Simulation summary

With DFT (PBEsol), we obtain for W2CSi (space group P-6m2) a resistivity times mean free path, ρλ (mean over directions) of 15.22 10⁻¹⁶ Ω m², a resistivity times mean free path, ρλ (in the basal plane) of 19.21 10⁻¹⁶ Ω m², a resistivity times mean free path, ρλ (along c) of 10.75 10⁻¹⁶ Ω m², a Poisson's ratio (Hill average) of 0.254, a longitudinal speed of sound in a polycrystal of 6.275 km/s and a transverse speed of sound in a polycrystal of 3.604 km/s.
With DFT (PBEsol), we obtain for CuAu-type NbIr a resistivity times mean free path, ρλ (mean over directions) of 5.719 10⁻¹⁶ Ω m², a resistivity times mean free path, ρλ (in the basal plane) of 5.571 10⁻¹⁶ Ω m², a resistivity times mean free path, ρλ (along c) of 6.040 10⁻¹⁶ Ω m², a Poisson's ratio (Hill average) of 0.316, a longitudinal speed of sound in a polycrystal of 5.373 km/s and a transverse speed of sound in a polycrystal of 2.786 km/s.
With DFT (PBEsol), we obtain for Zr2CP (space group P-3m1) a resistivity times mean free path, ρλ (mean over directions) of 13.37 10⁻¹⁶ Ω m², a resistivity times mean free path, ρλ (in the basal plane) of 12.45 10⁻¹⁶ Ω m², a resistivity times mean free path, ρλ (along c) of 15.70 10⁻¹⁶ Ω m², a Poisson's ratio (Hill average) of 0.326, a longitudinal speed of sound in a polycrystal of 6.621 km/s and a transverse speed of sound in a polycrystal of 3.362 km/s.
With DFT (PBEsol), we obtain for TiNbC (space group R3m) a resistivity times mean free path, ρλ (mean over directions) of 10.05 10⁻¹⁶ Ω m², a resistivity times mean free path, ρλ (in the basal plane) of 11.29 10⁻¹⁶ Ω m², a resistivity times mean free path, ρλ (along c) of 8.237 10⁻¹⁶ Ω m² and a Poisson's ratio (Hill average) of 0.416.
With DFT (PBEsol), we obtain for WTiN (space group R3m) a resistivity times mean free path, ρλ (mean over directions) of 10.19 10⁻¹⁶ Ω m², a resistivity times mean free path, ρλ (in the basal plane) of 10.45 10⁻¹⁶ Ω m², a resistivity times mean free path, ρλ (along c) of 9.709 10⁻¹⁶ Ω m², a Poisson's ratio (Hill average) of 0.354, a longitudinal speed of sound in a polycrystal of 5.855 km/s and a transverse speed of sound in a polycrystal of 2.786 km/s.
Calculations on TiHfCAs (space group P3m1) with DFT (PBEsol) yield a resistivity times mean free path, ρλ (mean over directions) of 11.13 10⁻¹⁶ Ω m², a resistivity times mean free path, ρλ (in the basal plane) of 9.410 10⁻¹⁶ Ω m², a resistivity times mean free path, ρλ (along c) of 17.53 10⁻¹⁶ Ω m², a Poisson's ratio (Hill average) of 0.423, a longitudinal speed of sound in a polycrystal of 4.715 km/s and a transverse speed of sound in a polycrystal of 1.726 km/s.
With DFT (r2SCAN), we obtain for MoPd3 (space group I4/mmm) a resistivity times mean free path, ρλ (mean over directions) of 9.854 10⁻¹⁶ Ω m², a resistivity times mean free path, ρλ (in the basal plane) of 7.754 10⁻¹⁶ Ω m², a resistivity times mean free path, ρλ (along c) of 21.50 10⁻¹⁶ Ω m², a Poisson's ratio (Hill average) of 0.319, a longitudinal speed of sound in a polycrystal of 5.542 km/s and a transverse speed of sound in a polycrystal of 2.856 km/s.
Calculations on WNbCSi (space group P3m1) with DFT (PBEsol) yield a resistivity times mean free path, ρλ (mean over directions) of 11.89 10⁻¹⁶ Ω m², a resistivity times mean free path, ρλ (in the basal plane) of 12.40 10⁻¹⁶ Ω m², a resistivity times mean free path, ρλ (along c) of 11.00 10⁻¹⁶ Ω m², a Poisson's ratio (Hill average) of 0.329, a longitudinal speed of sound in a polycrystal of 6.155 km/s and a transverse speed of sound in a polycrystal of 3.107 km/s.
With DFT (r2SCAN), we obtain for HfMoN2 (space group P-6m2) a resistivity times mean free path, ρλ (mean over directions) of 11.97 10⁻¹⁶ Ω m², a resistivity times mean free path, ρλ (in the basal plane) of 10.57 10⁻¹⁶ Ω m², a resistivity times mean free path, ρλ (along c) of 16.28 10⁻¹⁶ Ω m², a Poisson's ratio (Hill average) of 0.303, a longitudinal speed of sound in a polycrystal of 6.462 km/s and a transverse speed of sound in a polycrystal of 3.434 km/s.
Calculations on TaNbC2 (space group P4/mmm) with DFT (PBEsol) yield a resistivity times mean free path, ρλ (mean over directions) of 7.161 10⁻¹⁶ Ω m², a resistivity times mean free path, ρλ (in the basal plane) of 7.204 10⁻¹⁶ Ω m², a resistivity times mean free path, ρλ (along c) of 7.078 10⁻¹⁶ Ω m², a Poisson's ratio (Hill average) of 0.207, a longitudinal speed of sound in a polycrystal of 7.637 km/s and a transverse speed of sound in a polycrystal of 4.642 km/s.
With DFT (PBEsol), we obtain for AgCuAl (space group P3m1) a resistivity times mean free path, ρλ (mean over directions) of 9.054 10⁻¹⁶ Ω m², a resistivity times mean free path, ρλ (in the basal plane) of 8.986 10⁻¹⁶ Ω m², a resistivity times mean free path, ρλ (along c) of 9.193 10⁻¹⁶ Ω m², a Poisson's ratio (Hill average) of 0.353, a longitudinal speed of sound in a polycrystal of 4.789 km/s and a transverse speed of sound in a polycrystal of 2.282 km/s.